Computed values

Formula; Symmetry; Theory; Site-averaged Cd spin moment (incl. induced contributions) [μB]
Cs3KCd2F9; P-3m1; DFT-r2SCAN; 0.18